Compound & Space group & Theory & Isochoric heat capacity (50 K) [J/(mol K)] & Isochoric heat capacity (100 K) [J/(mol K)] & Isochoric heat capacity (200 K) [J/(mol K)] & Isochoric heat capacity (298 K) [J/(mol K)] & Isochoric heat capacity (600 K) [J/(mol K)] & Isochoric heat capacity (1000 K) [J/(mol K)] & expt. \\
\hline
BaCuF$_{4}$ & Cmc2$_{1}$ & r2SCAN meta-GGA & 35.4 & 78.6 & 118.8 & 133.2 & 145.2 & 148.2 & - \\
MgHfNi2Bi2 & I-42d & r2SCAN meta-GGA & 48.6 & 101.4 & 134.4 & 142.2 & 147.6 & 148.8 & - \\
La5Sn3Br & P63/mcm & r2SCAN meta-GGA & 130.5 & 192.6 & 216.0 & 220.5 & 223.2 & 224.1 & - \\
MnB$_{4}$O$_{7}$ & Cmcm & r²SCAN+U & 7 & 35 & 97 & 151 & 240 & 275 & - \\
SrNp$_{2}$F$_{12}$ & I4/mcm & r2SCAN meta-GGA & 87 & 186 & 284 & 324 & 360 & 369 & - \\
tetragonal KBH$_{4}$ & - & r2SCAN meta-GGA & 16.2 & 37.8 & 60.0 & 71.4 & 98.4 & 120.6 & KBH4 (Fm-3m): heat capacity = 96.2 J/(mol K) (298 K) \\
BaTa2O6 & C2/m & r2SCAN meta-GGA & 38.7 & 84.6 & 141.3 & 171.9 & 207.0 & 217.8 & - \\
Li$_{2}$Sr$_{6}$Cr$_{2}$ON$_{8}$ & P$\bar{1}$ & r2SCAN meta-GGA & 72 & 173 & 300 & 367 & 439 & 460 & - \\
VCr2Ga & Ama2 & r2SCAN meta-GGA & 15.6 & 53.6 & 84.0 & 92.0 & 98.0 & 99.2 & - \\
paradamite (Zn$_{2}$(AsO$_{4}$)(OH)) & - & r2SCAN meta-GGA & 28.8 & 69.3 & 124.2 & 155.7 & 195.3 & 208.8 & - \\
TeO$_{3}$ & P6$_{3}$22 & r2SCAN meta-GGA & 5.6 & 22.4 & 52.8 & 70.8 & 90.4 & 96.4 & - \\
Cu$_{2}$InAlS$_{4}$ & I$\bar{4}$ & r2SCAN meta-GGA & 52.0 & 102.4 & 157.6 & 177.6 & 193.6 & 197.6 & - \\